First-principles data

Calculations on Tb2Co(SO4)2(TeO3)2 [P-1] with r²SCAN+U and HSE06 yield an ε(0) of 8.4. With DFT-r2SCAN, we obtain for RuNb4S8 [P6_3/mmc] a 400–700 nm absorption cross section per volume of a sphere in water in the small-particle limit of 8.5 μm²/μm³ and a 700–1350 nm absorption cross section per volume of a sphere in water in the small-particle limit of 5.6 μm²/μm³. With DFT (LDA), we obtain for HfTiPd2Ni2Al2 [P-4m2] (1/1 SL) a theoretical band-gap energy of 0.00 eV. With DFT-r2SCAN, we obtain for FrCmO2 [P6_3/mmc] a ΔE_hull of 0.0 meV per atom, a density of 10.15 g cm⁻³, a total magnetization of 0.00 μB per formula unit and a formation energy per atom including spin-orbit coupling of -2.583 eV atom⁻¹. With DFT-r2SCAN, we obtain for LiTa3O8 [P21/c] a K0 of 120 GPa. With r²SCAN+rVV10, we obtain for amorphous In0.58Ge0.23Mg0.19O1.52 (remark: a learned potential made the glass; this method failed its lab check; its conductivities tend to be low) an AF thermal conductivity at 100 K of 0.411 W/mK, an AF thermal conductivity at 150 K of 0.544 W/mK, an AF thermal conductivity at 200 K of 0.635 W/mK, an AF thermal conductivity at 250 K of 0.697 W/mK, an AF thermal conductivity at 400 K of 0.791 W/mK and an AF thermal conductivity at 500 K of 0.819 W/mK. Calculations on Ba5CrN5 [C2/m] (T/K = 300) with r²SCAN+rVV10 yield a 50% thermal conductivity accumulation frequency at 100 nm grain size of 36 cm-1 and a 90% thermal conductivity accumulation frequency at 100 nm grain size of 113 cm-1. With PET-MAD-S 1.6 (machine-learned potential), we obtain for Ca2CdTe3 [P-3m1] (remark: without LO-TO splitting) a highest-frequency Γ mode without LO–TO splitting of 230 cm-1. With DFT-r2SCAN, we obtain for Ni14IrGe [Amm2] a Fermi-level DOS projected onto Ni 3d orbitals (per eV per Ni atom) of 1.09, a Fermi-level DOS projected onto Ir 5d orbitals (per eV per Ir atom) of 0.66, a Fermi-level DOS projected onto Ge 4s orbitals (per eV per Ge atom) of 0.066 and a Fermi-level DOS projected onto Ge 4p orbitals (per eV per Ge atom) of 0.18. Calculations on CaSn(AsO4)2 [C2/m] with DFT-r2SCAN yield an electron effective mass along [010] of 0.36 mₑ, a conduction-band effective mass 10° off the bc-plane normal of 0.50 mₑ and an electron effective mass at 10° from the c axis of 0.61 mₑ. Calculations on AgScSe2 [P2_12_12_1] with DFT-r2SCAN yield a hole Fröhlich polaron binding energy of 30 meV and an electron Fröhlich polaron binding energy of 47 meV. Calculations on Gd4MgRh [F-43m] with DFT-r2SCAN yield a net magnetization of 0.62 μB/atom. Calculations on Ca7MoO7 [P4/nmm] with DFT-r2SCAN yield a ΔHf of -2.93 eV atom⁻¹. With DFT-r2SCAN, we obtain for Y5Ru3 [I4/mcm] a dip position in the reflection spectrum of 560 nm and a reflectivity at the dip wavelength of 53 %. Calculations on MgRu2O6 [P-31m] with DFT-r2SCAN yield an electric field gradient (EFG) Vzz at magnesium nuclei of 0.18 ×10²¹ V/m², an electric field gradient asymmetry η at the magnesium nucleus of 0.00, a size of the Mg NMR quadrupolar coupling CQ of 0.864 MHz, a frequency of the uppermost Mg NQR line of 0.259 MHz, an electric field gradient (EFG) Vzz at ruthenium nuclei of 1.23 ×10²¹ V/m² and an electric field gradient asymmetry η at the ruthenium nucleus of 0.00. Calculations on ScZrCoRu [P4mm] with DFT-r2SCAN yield a number of 3d electrons per scandium atom in filled states of 1.8, a centre of gravity of the occupied Sc 3d states with respect to the Fermi energy of -2.02 eV, a number of 4d electrons per zirconium atom in filled states of 3.1, a centre of gravity of the occupied Zr 4d states with respect to the Fermi energy of -2.56 eV, a number of 3d electrons per cobalt atom in filled states of 7.8 and a centre of gravity of the occupied Co 3d states with respect to the Fermi energy of -2.04 eV. With DFT-HSE06, we obtain for Ba2PoF2 [I4/mmm] a theoretical band-gap energy of 2.83 eV. With DFT-PBEsol, we obtain for CdSnP2 chalcopyrite (+1% (100) biaxial strain) an average volume per atom of 25.3 A^3/atom. With DFT-r2SCAN, we obtain for FeB [Cmcm] (T/K = 300) an ω at 50% κph accumulation of 151 cm-1 and an ω at 90% κph accumulation of 212 cm-1. Calculations on ScFe3Co8Ga4 [R-3m] with DFT-r2SCAN yield a magnetisation μ0M of 0.97 T and an electron spin polarisation at εF of 16 %. Calculations on ordered Cd0.5Zn0.5S [P-4m2] with DFT-r2SCAN yield a u_rms,∥c(Cd, 298 K) of 0.118 angstrom, an rms displacement of Cd perpendicular to c at 298 K of 0.123 angstrom, a u_rms,∥c(Zn, 298 K) of 0.115 angstrom, an rms displacement of Zn perpendicular to c at 298 K of 0.114 angstrom, a u_rms,∥c(S, 298 K) of 0.104 angstrom and an rms displacement of S perpendicular to c at 298 K of 0.104 angstrom. Calculations on Mn2Co4Zn3 [P-3m1] with DFT-r2SCAN yield a nearest-neighbour spacing d(Co–Co) of 2.43 angstrom, a nearest-neighbour bond length d(Co–Zn) of 2.44 angstrom and a nearest-neighbour bond length d(Mn–Co) of 2.44 angstrom. With HSE06 with spin–orbit coupling, we obtain for free holes in ZrTi2Ni2Pd2As4 [Pm] a Seebeck coefficient at 600 K and a carrier concentration of 1e+18 cm⁻³ of -1 μV K⁻¹, a Seebeck coefficient at 600 K and a carrier concentration of 1e+19 cm⁻³ of 0 μV K⁻¹, a Seebeck coefficient at 600 K and a carrier concentration of 1e+20 cm⁻³ of 11 μV K⁻¹ and a Seebeck coefficient at 600 K and a carrier concentration of 1e+21 cm⁻³ of 46 μV K⁻¹. With PET-OMat-S (machine-learned potential), we obtain for TiRu6Rh [Fm-3m] a lowest zone-center optical phonon frequency (negative if imaginary) of 52.53 cm-1. Calculations on ScAsO4 [I4_1/a] with DFT-r2SCAN yield an average volume per atom of 10.3 A^3/atom. Calculations on a Sc2Rh(0 0 1) slab [I4/mmm] with DFT-r2SCAN yield a surface energy γ of 1.00 J/m2. With r²SCAN+rVV10, we obtain for Ba2Cu2SbP [P-6m2] a mean net atomic charge of Ba from Bader analysis of 1.29 e, a mean net atomic charge of Cu from Bader analysis of -0.14 e, a mean net atomic charge of Sb from Bader analysis of -0.98 e and a mean net atomic charge of P from Bader analysis of -1.33 e. With r²SCAN+D3(BJ), we obtain for AgAuS2 [C2/m] (+2.25% biaxial strain in the (010) plane) an optical reflectance for 589 nm light of 41.36 %, a real refractive index (589 nm) of 3.023, a k at 589 nm of 2.106, a real refractive index (193 nm) of 1.869 and a k at 193 nm of 2.054. Calculations on InAl2 [P-3m1] (-3% biaxial strain in the (0001) plane) with WC yield an average volume per atom of 19.1 A^3/atom. With DFT-r2SCAN, we obtain for amorphous Si0.57Ca0.43O1.57 (remark: a learned potential made the glass) a static dielectric constant of 7.328. With DFT-PBEsol, we obtain for MgBe2Zn2Se5 [R3m] a ΔHf of -0.77 eV atom⁻¹. Calculations on a BaSiN2(0 1 0) slab [Cmce] with DFT-r2SCAN yield a surface ionization potential of 1.66 eV.